- InMg2Pd [P4/mmm]: r²SCAN unscreened Drude plasma energy 7.11 eV, lowest plasmon excitation energy 11.84 eV, negative of the ratio of the real to the imaginary part of the permittivity at 633 nm 1.6, solar absorptivity of the opaque material 21 %, T_vis of a 10 nm film 26 %, spectral width of the hyperbolic regime 0.00 eV